Computed values

1. a-O0.6667Ge0.3333, carbon on the germanium site (C_Ge), mean over sites: HSE06 hybrid DFT (remark: this method missed its lab check; a learned potential made the glass; only 2 of 6 sites gave a value) vertical level position in the gap measured from EV, charge change -1 to -2 5.76 eV, vertical transition level (-1 → -2), depth below the conduction band minimum -0.52 eV
2. a-O0.6364Zr0.1818Al0.1818, manganese on the zirconium site (Mn_Zr), mean over sites: HSE06 hybrid DFT (remark: this method missed its lab check; a learned potential made the glass) vertical level position in the gap measured from EV, charge change 0 to -1 3.27 eV, vertical transition level (0 → -1), depth below the conduction band minimum 2.00 eV, vertical level position in the gap measured from EV, charge change -1 to -2 4.66 eV, vertical transition level (-1 → -2), depth below the conduction band minimum 0.61 eV
3. a-O0.4545Si0.3636N0.1818, lanthanum on the silicon site (La_Si), mean over sites: HSE06 hybrid DFT (remark: this method missed its lab check in oxides; a learned potential made the glass; HSE06 spreads holes too much in silica; only 3 of 6 sites gave a value) vertical level position in the gap measured from EV, charge change -1 to 0 0.33 eV, vertical transition level (-1 → 0), depth below the conduction band minimum 5.12 eV
4. amorphous Nb2O5, interstitial Ag, mean over sites: HSE06 hybrid DFT (remark: this method missed its lab check; a learned potential made the glass) vertical level position in the gap measured from EV, charge change +2 to +1 2.37 eV, vertical transition level (+2 → +1), depth below the conduction band minimum 1.94 eV